Formula; Symmetry; Method; Result
SnCdCu2SSe3; Cm; r2SCAN+rVV10; volume of the conventional unit cell (Z = 2) 373.0 Å³
AlIrNbLi; P4_2/mmc; PET-OMat-S (machine-learned potential); volume of the unit cell (8 atoms) 119.0 Å³
TiPt2Al7; I4/mmm; DFT-r2SCAN; volume of the conventional unit cell (20 atoms) 331.0 Å³
TiYNO2; I2_12_12_1; MACE-MPA-0 (machine-learned potential); "volume of the conventional unit cell 237.5 Å³; number of formula units Z 4"
Al4CuPt; I422; DFT (LDA); unit cell volume (Z = 2) 179.1 Å³
Al2NP; P-4m2; PBE+D3(BJ); "unit cell volume 58.73 Å³; number of formula units Z 1"
MoSiC2; P-4m2; PET-OMat-S (machine-learned potential); "unit cell volume 46.86 Å³; number of atoms in the cell 4"
SnCd2SiAs4; I-4; DFT-r2SCAN; "unit cell volume 417.6 Å³; number of formula units Z 2"
CaBa2H6; Cmce; DFT-r2SCAN; "cell volume 679.3 Å³; number of atoms in the cell 36"
Ni4GeS4Se; R3m; DFT-PBEsol; "volume of the unit cell (hexagonal axes) 418.0 Å³; number of formula units Z 3; volume per atom 13.93 Å³"
Li6Mg5In4Cl20; C2/m; r2SCAN+rVV10; "unit cell volume 1520 Å³; number of atoms in the cell 70"
CuAuGe2; P-3m1; PET-MAD-S 1.6 (machine-learned potential); unit cell volume (4 atoms) 69.24 Å³
Zn4Cu2AuPt; Pmmm; DFT-PBEsol; "volume of the conventional unit cell 108.6 Å³; number of atoms in the cell 8; volume per atom 13.58 Å³"
TiSiO4; Cmmm; r2SCAN+rVV10; "conventional cell volume 108.5 Å³; number of atoms in the cell 12"
InAl5As6; P3m1; CHGNet 0.3.0 (machine-learned potential); unit cell volume (12 atoms) 293.5 Å³
Tb2FeC4; Ibam; DFT-r2SCAN; "volume of the conventional unit cell 363.7 Å³; number of atoms in the cell 28"